First-principles data

BaVP₂O₈ [P1̄]
functional: r2SCAN+U
volume of the conventional unit cell (Z = 1): 158.5 Å³
volume per atom: 13.21 Å³

Mg₃Br₄Cl₂ [C2/m]
functional: r2SCAN+rVV10
volume of the conventional unit cell (Z = 2): 453.1 Å³

platinum monosulfide [P4₂/m]
functional: DFT-r2SCAN
volume of the conventional unit cell (Z = 8): 275.2 Å³

Ni₂RhY [C2/m]
functional: GAM
volume of the conventional unit cell: 125.3 Å³
number of atoms in the cell: 8
volume per atom: 15.67 Å³

CALYO [Cmcm]
functional: DFT-r2SCAN
volume of the conventional unit cell (28 atoms): 312.8 Å³

Al₂Sr₂Se₅ [C2/c]
functional: DFT-r2SCAN
volume of the conventional unit cell: 1012 Å³
number of atoms in the cell: 36

Pt₃Th₇ [P6₃mc]
functional: DFT-r2SCAN
volume of the conventional unit cell: 566.2 Å³
number of formula units Z: 2
volume per atom: 28.31 Å³

Zn₂Cd₂Mg₂SeS₅ [P1]
functional: DFT-r2SCAN
volume of the conventional unit cell: 275.6 Å³
number of atoms in the cell: 12

KLiBe2F6 [C2/c]
functional: r2SCAN+rVV10
volume of the conventional unit cell: 433.2 Å³
number of formula units Z: 4

SnGaLa₄Ge₄ [P4/m]
functional: DFT-PBEsol
volume of the conventional unit cell (Z = 1): 249.2 Å³
volume per atom: 24.92 Å³

LiOsF6 [R-3]
functional: DFT-r2SCAN
volume of the conventional unit cell (hexagonal axes): 300.7 Å³
number of atoms in the cell: 24

MoTaN₂ [P2]
functional: PET-OMAD-S (machine-learned potential)
volume of the conventional unit cell: 41.08 Å³
number of formula units Z: 1
volume per atom: 10.27 Å³